Computed values

[r²SCAN] In4AsS3 (space group I4/mmm): conventional cell volume = 357.3 Å³, number of formula units Z = 2
[r²SCAN] Tm3Rh4Ge13 (space group Pm-3n, cubic): conventional cell volume (Z = 2) = 708.0 Å³
[SevenNet-l3i5 (machine-learned potential)] Sb4Te3 (space group R-3m, rhombohedral): conventional cell volume (hexagonal axes, Z = 3) = 696.5 Å³, volume per atom = 33.17 Å³
[PBEsol] Al2GaB6 (space group R-3m, rhombohedral): conventional cell volume (hexagonal axes) = 236.4 Å³, number of atoms in the cell = 27
[r²SCAN] CsZnSbBr5Cl (space group P1, triclinic): conventional cell volume = 342.8 Å³, number of atoms in the cell = 9, volume per atom = 38.09 Å³
[PBEsol] Cs4IrRhBr10 (space group I4/mmm, tetragonal): conventional cell volume = 1148 Å³, number of formula units Z = 2
[r²SCAN+rVV10] Mg3ZnO4 (space group Cm, monoclinic): conventional cell volume = 187.5 Å³, number of atoms in the cell = 16
[r²SCAN+D4] YGeTe4 (space group P4/nmm): conventional cell volume (Z = 2) = 353.9 Å³
[r²SCAN] IrPdPt (space group C2/m, monoclinic): conventional cell volume = 176.9 Å³, number of atoms in the cell = 12
[r²SCAN+rVV10] ScNbSe4 (space group P2/c, monoclinic): conventional cell volume (12 atoms) = 287.5 Å³
[r²SCAN] Ag2Pt3Zn (space group P4/mmm): conventional cell volume (Z = 1) = 92.98 Å³
[r²SCAN+U+rVV10] K2LiMnCl6 (space group P-3m1, trigonal): conventional cell volume (10 atoms) = 236.2 Å³, volume per atom = 23.62 Å³